Computed values

trigonal NiAu3In2 [P-3m1, #164]
functional: PET-OMat-S (machine-learned potential)
unit-cell volume (6 atoms): 108.8 Å³
volume per atom: 18.13 Å³

Cs4WSO6 [P3]
functional: GGA-PBE
unit-cell volume: 335.1 Å³
number of atoms in the cell: 12
volume per atom: 27.93 Å³

TaNbGe [Fmmm]
functional: WC
unit-cell volume: 400.2 Å³
number of atoms in the cell: 24
volume per atom: 16.68 Å³

Ca3In [Fm-3m]
functional: GGA-PBE
unit-cell volume (16 atoms): 525.3 Å³
volume per atom: 32.83 Å³

tetragonal Au2Cu2SnSb [I4mm, #107]
functional: GGA-PBEsol
unit-cell volume: 216.3 Å³
number of formula units Z: 2

monoclinic SnMoS4 [Cm, #8]
functional: DFT-LDA
unit-cell volume (Z = 2): 227.3 Å³
volume per atom: 18.94 Å³

ilmenite-type magnesium metasilicate
functional: PET-OMAD-S (machine-learned potential)
unit-cell volume (hexagonal axes, Z = 6): 265.5 Å³

trigonal BaCa2Bi2 [P-3m1, #164]
functional: r2SCAN+rVV10
unit-cell volume: 200.7 Å³
number of atoms in the cell: 5
volume per atom: 40.13 Å³